Calculated properties

Formula & Symmetry & System & Functional & Remark & Total magnetic moment per atom [μB per atom] \\
\hline
monoclinic YBi3O4S2 & Pm & - & DFT (r2SCAN) & - & 0.00 \\
tetragonal YBiSe & P4/nmm & - & rev-vdW-DF2 & - & 0.00 \\
rhombohedral Al2SiO2N2 & R3m & - & DFT (r2SCAN) & - & 0.00 \\
rhombohedral Rb2CuFeCl6 & R-3m & - & r2SCAN+rVV10 & - & 0.00 \\
tetragonal RbSrCo2O4 & I-4 & - & r2SCAN+U & - & 0.12 \\
NaCu3S & P4/nmm & - & r2SCAN+rVV10 & - & 0.00 \\
orthorhombic NaOsO2Cl2 & Amm2 & - & DFT (r2SCAN) & the magnetic order is undecided & 0.03 \\
tetragonal CaWO4 & I4_1/a & - & hybrid DFT (HSE06) & - & 0.00 \\
trigonal NbBS & P-3m1 & - & r2SCAN+rVV10 & - & 0.00 \\
cubic K2MgGeCl6 & Fm-3m & - & r2SCAN+rVV10 & - & 0.00 \\
orthorhombic LiSb3O4Br2 & Amm2 & - & DFT (r2SCAN) & - & 0.00 \\
monoclinic MnCr2Se3S & Cm & - & DFT (r2SCAN) & - & 0.00 \\
monoclinic Tc3Al2Si4 & C2 & - & DFT (r2SCAN) & - & 0.00 \\
monoclinic Li2Cu2ZrS4 & C2/m & - & DFT (r2SCAN) & - & 0.00 \\
orthorhombic BaCu2Te2 & Pnma & - & DFT (r2SCAN) & - & 0.00 \\
orthorhombic Fe2CoNi & Pmma & +3% biaxial strain parallel to (010) & DFT-PBEsol & - & 1.84 \\
orthorhombic Rb2NiS2 & Immm & - & DFT-PBE & - & 0.00 \\
tetragonal TlCuHg2Te4 & I-4 & - & DFT (r2SCAN) & - & 0.00 \\
rhombohedral BeGe(BO3)2 & R-3 & - & DFT (r2SCAN) & - & 0.00 \\
tetragonal Sr2CuO2F2 & I4/mmm & - & r2SCAN+rVV10 & - & 0.00 \\
tetragonal Rh2ZnB2 & I4/mmm & - & DFT (r2SCAN) & - & 0.00 \\
monoclinic NiTeO4 & P2_1/c & - & DFT (r2SCAN) & - & 0.00 \\
Rh2GeS3 & P21 & - & DFT-PBE & - & 0.00 \\
rhombohedral Na2Mn3Cl8 & R-3m & - & hybrid DFT (HSE06) & - & 0.38 \\